hybrid DFT (HSE06) gives a tungsten interstitial (W_i) in orthorhombic Mg3WN4 (Pmn2_1) a transition level above valence band (+2/+1) of 2.72 eV, a transition level below conduction band (+2/+1) of 2.11 eV, a transition level above valence band (+1/0) of 3.38 eV, a transition level below conduction band (+1/0) of 1.44 eV, a transition level above valence band (0/-1) of 3.50 eV and a transition level below conduction band (0/-1) of 1.33 eV. hybrid DFT (HSE06) gives zirconium-site scandium (Sc_Zr) in hexagonal ZrS2 (P6_3mc) (remark: further charges may be stable) a transition level above valence band (+1/-1) of 0.04 eV and a transition level below conduction band (+1/-1) of 1.75 eV. hybrid DFT (HSE06) predicts that tantalum-site arsenic (As_Ta) in melt-quenched amorphous O0.7143Ta0.2857 (mean over sites) (remark: this method failed its lab check; a learned potential made the glass) has a transition level above valence band (0/-2) of 2.96 eV and a transition level below conduction band (0/-2) of 1.93 eV. DFT (r2SCAN) gives Ge on Y's site in cubic Y2O3 (Ia-3) (remark: some electrons of Ge_Y(-2) may be the host's own) a transition level above valence band (-1/-2) of 4.32 eV. hybrid DFT (HSE06) predicts that a vacancy on the calcium sublattice (V_Ca) in rhombohedral CaCN2 (R-3m) has a transition level above valence band (0/-2) of 0.97 eV and a transition level below conduction band (0/-2) of 3.85 eV. DD-RSH-CAM predicts that oxygen-site nitrogen (N_O) in triclinic Cs3LiTi7O16 (P1) (site 1a at 0.45 0.33 0.58) has a transition level above valence band (+3/+2) of 2.61 eV, a transition level below conduction band (+3/+2) of 3.66 eV, a transition level above valence band (0/-1) of 2.79 eV and a transition level below conduction band (0/-1) of 3.48 eV. r²SCAN with HSE06 band edges predicts that Cu vacancy in Cu2S (P43212) has a transition level above valence band (0/-1) of 0.07 eV and a transition level below conduction band (0/-1) of 1.66 eV. hybrid DFT (HSE06) predicts that La on Sr's site in Sr5Ga6O14 (P21/c) (site 4e at 0.41 0.75 0.0) has a transition level above valence band (+1/0) of 4.72 eV and a transition level below conduction band (+1/0) of 0.04 eV. r²SCAN+rVV10 with HSE06 band edges gives selenium-site nitrogen (N_Se) in monoclinic CsGaSe3 (P2_1/c) (site 4e at 0.05 0.68 0.86) a transition level above valence band (0/-1) of 1.61 eV and a transition level below conduction band (0/-1) of 1.12 eV. DFT (r2SCAN) gives Al on B's site next to N on B's site in h-BN (P63/mmc) (remark: some electrons of Al_B–N_B(-2) may be the host's own; the host may rearrange around Al_B–N_B(-2)) a transition level above valence band (0/-2) of 4.12 eV. DD-RSH-CAM gives boron-site silicon (Si_B) in monoclinic CaB5O8(OH)·H2O (P2_1/c) (site 4e at 0.32 0.05 0.65) a transition level above valence band (+1/-1) of 6.89 eV and a transition level below conduction band (+1/-1) of 3.25 eV. r²SCAN with HSE06 band edges gives O on P's site in Be2Si2AsP3 (C2) (site 2b at 0 0.23 0.5) a transition level above valence band (+1/0) of 1.12 eV, a transition level below conduction band (+1/0) of 0.56 eV, a transition level above valence band (0/-1) of 1.37 eV and a transition level below conduction band (0/-1) of 0.31 eV.